According to r²SCAN, a (0001) slab of Ba3Rh2RuO9 [No. 160] (outermost layer half a plane of Rh, subsurface Ba and, on the other side, outermost layer half a plane of Rh, subsurface 3 O) has a mean surface energy of 1.41 J/m² and a mean tensile surface stress averaged over directions of -0.5 N/m.